Simulation summary

Task: estimate the hybrid DFT (HSE06) result for neutral Vac_Mo in a sheet of MnTeMoO6 (36-atom cell) (remark: doubtful).
Answer: EA 4.9 eV

Task: estimate the DFT (r2SCAN) result for the (100) surface of LaYV2O8 in I-4m2 (ending in 2 O over LaYV2O4, from the bulk band edges).
Answer: surface EA 4.4 eV

Q: What does hybrid DFT (HSE06) give for the (110) face of Rb2HgSnTe4 in I-42m (outermost layer a half-occupied layer of Rb, subsurface Te, from the bulk band edges)?
A: The surface EA is 2.4 eV.

Q: What does r²SCAN+rVV10 give for the (010) face of Cd3Zn2TeSe4 in Imm2 (outermost layer Se, subsurface Zn, from the bulk band edges)?
A: The surface EA is 4.7 eV.

Task: estimate the DFT (r2SCAN) result for the (101) face of rubidium tetracyanoplatinate in Imma (outermost layer N, subsurface C, from the bulk band edges).
Answer: surface EA 3.7 eV

Q: What does DFT (r2SCAN) give for the (001) face of bismuth octaborate in P-1 (outermost layer O, subsurface BiB2O3, from the bulk band edges)?
A: The surface EA is 0.4 eV.

Task: estimate the r²SCAN+U result for the (11-20) surface of MnInO3 in P63cm (ending in Mn3O5 over O, from the bulk band edges).
Answer: surface EA 4.3 eV

Task: estimate the revTPSS result for the (11-20) face of Rb2NaMnH6 in P-3m1 (11.9 Å film).
Answer: surface EA 1.8 eV

Task: estimate the r²SCAN+U result for the (001) surface of Ag2VF6 in P42/mnm (ending in Ag over 2 F, from the bulk band edges).
Answer: surface EA 4.7 eV

Q: What does DFT (r2SCAN) give for the (10-1) face of Ca2ZrTiGe2O10 in P-1 (outermost layer O, subsurface Ti, from the bulk band edges)?
A: The surface EA is 3.5 eV.

Task: estimate the r²SCAN+U+rVV10 result for the (1-10) face of CoC8O4F4·4H2O in P-1 (outermost layer H, subsurface OH, a half-occupied layer of O, H and F, from the bulk band edges).
Answer: surface EA 3.2 eV

Q: What does r²SCAN+rVV10 give for the (001) face of Ag2SnSiTe4 in Fmm2 (outermost layer a half-occupied layer of Ag, subsurface 2 Te, from the bulk band edges)?
A: The surface EA is 4.4 eV.

Q: What does HSEsol give for the (110) face of ordered AgCl0.5Br0.5 in I-42d (6.4 Å film)?
A: The surface EA is 4.2 eV.

Q: What does DFT (r2SCAN) give for the (110) face of Ag2CdSiTeS3 in Cm (outermost layer a half-occupied layer of Cd, subsurface Te, from the bulk band edges)?
A: The surface EA is 4.0 eV.

Task: estimate the hybrid DFT (HSE06) result for the (101) face of CH5B9Br5Cs in P4/nmm (outermost layer H, subsurface H, from the bulk band edges).
Answer: surface EA 2.3 eV

Q: What does hybrid DFT (HSE06) give for the (10-10) surface of Cs2InBiI6 in R-3 (7.7 Å film)?
A: The surface EA is 3.7 eV.